DFT results

* Ba6CmO8 (Fm-3m, No. 225): r2SCAN conduction-band density-of-states effective mass 2.2 m_0, effective density of states at the conduction band edge at 300 K 8.4e+19 cm^-3, energy offset of the next same-spin conduction band 2.12 eV, separation between the spin-up and spin-down conduction band minima 2.07 eV, hole effective mass m_h* 3.3 m_0, hole DOS effective mass 6.7 m_0
* Li4NBr (R-3m, No. 166): r2SCAN conduction-band density-of-states effective mass 0.90 m_0, effective density of states at the conduction band edge at 300 K 2.1e+19 cm^-3, energy separation to the next conduction band 2.46 eV, hole effective mass m_h* 1.5 m_0, hole DOS effective mass 4.3 m_0, hole effective density of states (Nv) at 300 K 2.3e+20 cm^-3
* TiHfON2 (I4mm, No. 107): r2SCAN conduction-band density-of-states effective mass 1.4 m_0, effective density of states at the conduction band edge at 300 K 3.9e+19 cm^-3, energy separation to the next conduction band 2.17 eV, hole effective mass m_h* 0.63 m_0, hole DOS effective mass 4.0 m_0, hole effective density of states (Nv) at 300 K 2e+20 cm^-3
* Hf2AlFeCa3SiO12 (I-42d, No. 122): r2SCAN+U conduction-band density-of-states effective mass 20 m_0, effective density of states at the conduction band edge at 300 K 2.3e+21 cm^-3, energy offset of the next same-spin conduction band 0.00 eV, hole effective mass m_h* 8.0 m_0, hole DOS effective mass 6.6 m_0, hole effective density of states (Nv) at 300 K 4.2e+20 cm^-3
* TmCsSiS4 (P212121, No. 19): r2SCAN+rVV10 conduction-band density-of-states effective mass 2.8 m_0, effective density of states at the conduction band edge at 300 K 1.2e+20 cm^-3, energy separation to the next conduction band 0.00 eV, hole effective mass m_h* 2.3 m_0, hole DOS effective mass 5.2 m_0, hole effective density of states (Nv) at 300 K 2.9e+20 cm^-3
* Mn2Ba2OSe2F2 (I4/mmm, No. 139): r2SCAN conduction-band density-of-states effective mass 1.2 m_0, effective density of states at the conduction band edge at 300 K 3.2e+19 cm^-3, energy offset of the next same-spin conduction band 0.00 eV, hole effective mass m_h* 2.5 m_0, hole DOS effective mass 5.8 m_0, hole effective density of states (Nv) at 300 K 3.5e+20 cm^-3
* DyNa2SbTe4 (P2/m, No. 10): r2SCAN+rVV10 conduction-band density-of-states effective mass 0.29 m_0, effective density of states at the conduction band edge at 300 K 4e+18 cm^-3, energy separation to the next conduction band 0.72 eV, hole effective mass m_h* 0.35 m_0, hole DOS effective mass 0.45 m_0, hole effective density of states (Nv) at 300 K 7.5e+18 cm^-3
* Rb3BiP2O8 (P-3m1, No. 164): r2SCAN conduction-band density-of-states effective mass 0.66 m_0, effective density of states at the conduction band edge at 300 K 1.4e+19 cm^-3, energy separation to the next conduction band 0.66 eV, hole effective mass m_h* 2.0 m_0, hole DOS effective mass 2.9 m_0, hole effective density of states (Nv) at 300 K 1.2e+20 cm^-3
* Mg3MnCl8 (R-3m): r2SCAN+U+rVV10 conduction-band density-of-states effective mass 6.8 m_0, effective density of states at the conduction band edge at 300 K 4.5e+20 cm^-3, energy offset of the next same-spin conduction band 0.00 eV, hole effective mass m_h* 2.1 m_0, hole DOS effective mass 3.2 m_0, hole effective density of states (Nv) at 300 K 1.4e+20 cm^-3
* Mn8BiLa3O20 (Pm, No. 6): r2SCAN+U conduction-band density-of-states effective mass 4.5 m_0, effective density of states at the conduction band edge at 300 K 2.4e+20 cm^-3, energy offset of the next same-spin conduction band 0.17 eV, hole effective mass m_h* 26 m_0, hole DOS effective mass 13 m_0, hole effective density of states (Nv) at 300 K 1.2e+21 cm^-3
* EuRa2SbO6 (Fm-3m, No. 225): r2SCAN conduction-band density-of-states effective mass 3.1 m_0, effective density of states at the conduction band edge at 300 K 1.4e+20 cm^-3, energy offset of the next same-spin conduction band 4.16 eV, separation between the spin-up and spin-down conduction band minima 3.67 eV, hole effective mass m_h* 2.1 m_0, hole DOS effective mass 3.5 m_0
* PdCoAgO4 (Imma, No. 74): r2SCAN+U conduction-band density-of-states effective mass 0.85 m_0, effective density of states at the conduction band edge at 300 K 2e+19 cm^-3, energy separation to the next conduction band 0.36 eV, hole effective mass m_h* 5.7 m_0, hole DOS effective mass 14 m_0, hole effective density of states (Nv) at 300 K 1.3e+21 cm^-3
* Rh3Tl2KF12 (R-3m, No. 166): r2SCAN conduction-band density-of-states effective mass 7.3 m_0, effective density of states at the conduction band edge at 300 K 5e+20 cm^-3, energy separation to the next conduction band 0.00 eV, hole effective mass m_h* 8.3 m_0, hole DOS effective mass 8.9 m_0, hole effective density of states (Nv) at 300 K 6.7e+20 cm^-3
* Ba3LaInSe6 (R-3c): r2SCAN+rVV10 conduction-band density-of-states effective mass 0.36 m_0, effective density of states at the conduction band edge at 300 K 5.4e+18 cm^-3, energy separation to the next conduction band 0.59 eV, hole effective mass m_h* 1.7 m_0, hole DOS effective mass 4.1 m_0, hole effective density of states (Nv) at 300 K 2.1e+20 cm^-3
* ZnLi4Cl6 (Cc, No. 9): r2SCAN conduction-band density-of-states effective mass 0.50 m_0, effective density of states at the conduction band edge at 300 K 8.8e+18 cm^-3, energy separation to the next conduction band 0.92 eV, hole effective mass m_h* 3.9 m_0, hole DOS effective mass 5.9 m_0, hole effective density of states (Nv) at 300 K 3.6e+20 cm^-3
* C14H13N5O2S (P-1, No. 2): r2SCAN+rVV10 conduction-band density-of-states effective mass 7.9 m_0, effective density of states at the conduction band edge at 300 K 5.6e+20 cm^-3, energy separation to the next conduction band 0.08 eV, hole effective mass m_h* 42 m_0, hole DOS effective mass 16 m_0, hole effective density of states (Nv) at 300 K 1.6e+21 cm^-3